Computed values

formula  space group  theory  result  lab value
Cd<sub>2</sub>Mn<sub>3</sub>O<sub>8</sub>  C2/m  r²SCAN+U  shear modulus 57 GPa; Young's modulus 153 GPa  -
SrFeTi(PO<sub>4</sub>)<sub>3</sub>  R3c  r²SCAN+U  shear modulus 50.7 GPa; Young's modulus 134 GPa; Poisson ratio 0.32; density 3.34 g/cm³; hydrostatic bulk modulus 122 GPa; universal anisotropy index 0.34  -
Co<sub>2</sub>Ti<sub>3</sub>P<sub>6</sub>TeO<sub>24</sub>  R3  r²SCAN+U  shear modulus 55.6 GPa; Young's modulus 141 GPa; Poisson ratio 0.27; density 3.57 g/cm³; hydrostatic bulk modulus 97.2 GPa; universal anisotropy index 0.24  -
CaNiP4O12  C2/c, #15  r²SCAN+U  shear modulus 33.3 GPa; Young's modulus 83.3 GPa; Poisson ratio 0.25; density 3.02 g/cm³; hydrostatic bulk modulus 53.6 GPa; universal anisotropy index 1.1  -
In<sub>3</sub>CrO<sub>6</sub>  R-3  r²SCAN+U  shear modulus 72.1 GPa; Young's modulus 191 GPa; Poisson ratio 0.32; density 6.68 g/cm³; hydrostatic bulk modulus 178 GPa; universal anisotropy index 0.24  -
SbAsSe<sub>3</sub>  P2<sub>1</sub>/c  r²SCAN+rVV10  shear modulus 13 GPa; Young's modulus 33 GPa  -
CrV<sub>3</sub>Se<sub>6</sub>  P-1  DFT (r2SCAN)  shear modulus 36.4 GPa; Young's modulus 91.3 GPa; Poisson ratio 0.25; density 5.51 g/cm³; hydrostatic bulk modulus 60.7 GPa; universal anisotropy index 0.23  -
SrPt6Al12  R-3m  DFT (r2SCAN)  shear modulus 67.8 GPa; Young's modulus 172 GPa; Poisson ratio 0.27; density 8.05 g/cm³; hydrostatic bulk modulus 123 GPa; universal anisotropy index 0.40  -
AgTi<sub>3</sub>Se<sub>6</sub>  R-3  DFT (r2SCAN)  shear modulus 24.2 GPa; Young's modulus 61.7 GPa; Poisson ratio 0.27; density 5.40 g/cm³; hydrostatic bulk modulus 41.2 GPa; universal anisotropy index 1.9  -
CaAgP  P-62m  DFT (r2SCAN)  shear modulus 44.9 GPa; Young's modulus 112 GPa; Poisson ratio 0.25; density 4.98 g/cm³; hydrostatic bulk modulus 73.1 GPa; universal anisotropy index 0.00  -
TaSe  R-3m  r²SCAN+rVV10  shear modulus 26.8 GPa; Young's modulus 70.0 GPa; Poisson ratio 0.30; density 10.3 g/cm³; hydrostatic bulk modulus 49.0 GPa; universal anisotropy index 2.2  -
MgHf<sub>6</sub>In  P4/mmm  DFT (r2SCAN)  shear modulus 59.9 GPa; Young's modulus 150 GPa; Poisson ratio 0.25; density 11.7 g/cm³; hydrostatic bulk modulus 101 GPa; universal anisotropy index 0.23  -
α-CdSO4  -  DFT (r2SCAN)  shear modulus 29.2 GPa; Young's modulus 76.7 GPa; Poisson ratio 0.31; density 4.71 g/cm³; hydrostatic bulk modulus 62.9 GPa; universal anisotropy index 0.63  density 4.691 g/cm³ (293 K)
Mg<sub>6</sub>CuIn  I4/mmm  DFT (r2SCAN)  shear modulus 17.4 GPa; Young's modulus 46.3 GPa; Poisson ratio 0.33; density 3.25 g/cm³; hydrostatic bulk modulus 46.2 GPa; universal anisotropy index 4.1  -
Nb<sub>3</sub>CrSb<sub>8</sub>  Pm  DFT (r2SCAN)  shear modulus 61 GPa; Young's modulus 147 GPa  -
AuZnAl  F-43m  DFT (r2SCAN)  shear modulus 19 GPa; Young's modulus 53 GPa  -
CdGeO<sub>3</sub> ilmenite  R-3  r²SCAN+U  shear modulus 61 GPa; Young's modulus 163 GPa  -
Ni3Pd2  R-3m  DFT (r2SCAN)  shear modulus 78.7 GPa; Young's modulus 207 GPa; Poisson ratio 0.32; density 10.2 g/cm³; hydrostatic bulk modulus 187 GPa; universal anisotropy index 0.85  -
PtSe  P4<sub>2</sub>/mmc  DFT (r2SCAN)  shear modulus 25.3 GPa; Young's modulus 70.9 GPa; Poisson ratio 0.40; density 10.5 g/cm³; hydrostatic bulk modulus 110 GPa; universal anisotropy index 4.2  -
MgZnNi4O8  C2/m  r²SCAN+U  shear modulus 83.8 GPa; Young's modulus 213 GPa; Poisson ratio 0.27; density 5.32 g/cm³; hydrostatic bulk modulus 153 GPa; universal anisotropy index 0.27  -
AgW<sub>2</sub>O<sub>2</sub>F<sub>9</sub>  P2/c  r²SCAN+rVV10  shear modulus 13.2 GPa; Young's modulus 33.7 GPa; Poisson ratio 0.27; density 6.10 g/cm³; hydrostatic bulk modulus 24.1 GPa; universal anisotropy index 0.50  -
La4GaGe2  I-42d  DFT (r2SCAN)  shear modulus 19.6 GPa; Young's modulus 51.9 GPa; Poisson ratio 0.33; density 6.18 g/cm³; hydrostatic bulk modulus 49.7 GPa; universal anisotropy index 0.99  -
Zr<sub>3</sub>Se  P4<sub>2</sub>/n  DFT (r2SCAN)  shear modulus 53.8 GPa; Young's modulus 140 GPa; Poisson ratio 0.31; density 7.10 g/cm³; hydrostatic bulk modulus 121 GPa; universal anisotropy index 0.02  -
AlN  P6<sub>3</sub>mc  DFT (r2SCAN)  shear modulus 55 GPa; Young's modulus 133 GPa  AlN (hexagonal, P63mc): Young's modulus 330 GPa; AlN (wurtzite, P63mc): shear modulus 154 GPa (single crystal, indentation)